Simulation summary

Formula, Symmetry, Theory, Result
Al2MoW4, R-3m, HSE06 hybrid DFT, "unit-cell volume (hexagonal axes, Z = 3) 327.3 Å³"
Zr5CN4, "R-3m, No. 166", r2SCAN meta-GGA, "volume of the unit cell (hexagonal axes, Z = 3) 368.1 Å³"
rutile TiO2, P42/mnm, TM, conventional cell volume 63.32 Å³; number of atoms in the cell 6; volume per atom 10.55 Å³
Sc2SnSe2Te2, "P1, No. 1", HSE06 hybrid DFT, cell volume V (Z = 2) 396.6 Å³
Cs2PbF2Br4, C2/m, r2SCAN meta-GGA, volume of the conventional unit cell 618.3 Å³; number of formula units Z 2
KTlSSe, I212121, MACE-MPA-0 (machine-learned potential), volume of the conventional unit cell 547.8 Å³; number of atoms in the cell 16
AlSr2SbO6, "I4/m, No. 87", PET-MAD-S 1.6 (machine-learned potential), conventional cell volume 235.1 Å³; number of formula units Z 2
vanadium(III) oxyhydroxide (VO(OH)), "Pc, No. 7", r²SCAN+D4, unit cell volume 65.68 Å³; number of formula units Z 2